1. ScNi6C2Te2 in Pm: MACE-MPA-0 (machine-learned potential) unit cell volume (11 atoms) 160.1 Å³, volume per atom 14.56 Å³
2. La₂AlTe in P4/mmm, no. 123: DFT-HSE06 conventional cell volume 133.0 Å³, number of formula units Z 1
3. FeNi in P63/mmc: DFT-r2SCAN cell volume V (Z = 2) 44.84 Å³
4. ferroelectric LiTaO3 in R3c: r²SCAN+D4 unit cell volume (hexagonal axes, 30 atoms) 313.2 Å³, volume per atom 10.44 Å³